Simulation summary

According to DFT-r2SCAN, BaGa2TeO6 in C2/c, No. 15 has a C11 of 96.3 GPa, a C12 of 44.0 GPa, a C13 of 48.0 GPa, a C22 of 60.0 GPa, a C23 of 34.0 GPa and a C33 of 170 GPa.
At the r2SCAN+rVV10 level, melt-quenched amorphous SnAlGaOx (Sn:Al:Ga = 59:25:16) (remark: a learned potential made the glass; this method failed its lab check; its conductivities tend to be low) shows an Allen–Feldman κ at 100 K of 0.426 W/mK, an Allen–Feldman κ at 150 K of 0.590 W/mK, an Allen–Feldman κ at 200 K of 0.709 W/mK, an Allen–Feldman κ at 250 K of 0.795 W/mK, an Allen–Feldman κ at 400 K of 0.933 W/mK and an Allen–Feldman κ at 500 K of 0.976 W/mK.
At the DFT-HSE06 level, B1 YN (+1.5% (001) biaxial strain, out-of-plane dimension fixed) shows a lowest optical phonon frequency at Γ (imaginary shown as negative) of 158.2 cm^-1.
At the optPBE-vdW level, the ordered In0.75Al0.25As(11-20) surface in P3m1, No. 156 (thickness t = 8.4 Å) shows a surface IP of 5.36 eV.